Simulation summary

| crystal | symmetry | method | interband ε2 (0.5 eV) | interband ε2 (0.75 eV) | interband ε2 (1 eV) | interband ε2 (1.25 eV) | interband ε2 (1.5 eV) | interband ε2 (2 eV) |
|---|---|---|---|---|---|---|---|---|
| La₂PtGe₃ | Fmmm, orthorhombic | r2SCAN | 23 | 25 | 19 | 23 | 24 | 16 |